GGA-PBEsol run on InTi2AlSb4 (R3m) finished: volume of the unit cell (hexagonal axes) = 660.5 Å³, number of formula units Z = 3
GGA-PBEsol run on TaWIr6 (P-6m2) finished: volume of the unit cell (Z = 1) = 115.6 Å³
PET-MAD-S 1.6 (machine-learned potential) run on Sr3Hg2Ge2 (Immm) finished: conventional cell volume = 413.6 Å³, number of formula units Z = 2, volume per atom = 29.54 Å³
r2SCAN meta-GGA run on In3GaP4 (R3m) finished: volume of the conventional unit cell (hexagonal axes) = 584.2 Å³, number of formula units Z = 3
GGA-PBE run on GeSiO4 (P21) finished: conventional cell volume = 179.5 Å³, number of atoms in the cell = 12, volume per atom = 14.96 Å³
PET-OMat-S (machine-learned potential) run on LiBaTlSb2 (I-4m2) finished: cell volume = 322.2 Å³, number of formula units Z = 2
PET-OMat-S (machine-learned potential) run on LaNiSi (I41md) finished: unit-cell volume = 244.5 Å³, number of formula units Z = 4
MACE-MPA-0 (machine-learned potential) run on lithium gallium disulfide (R3m) finished: unit cell volume (hexagonal axes, 12 atoms) = 217.7 Å³, volume per atom = 18.14 Å³
OFR2 run on SrMgAgSn2 (I-4m2) finished: unit cell volume = 257.4 Å³, number of formula units Z = 2
GGA-PBEsol run on Au3Zn2 (R-3m) finished: unit-cell volume (hexagonal axes, Z = 3) = 235.6 Å³
r2SCAN meta-GGA run on HfTiZn4 (Pmmm) finished: cell volume (6 atoms) = 94.68 Å³, volume per atom = 15.78 Å³
r2SCAN meta-GGA run on La2Ni3RuSn4 (P-4m2) finished: unit cell volume (10 atoms) = 206.2 Å³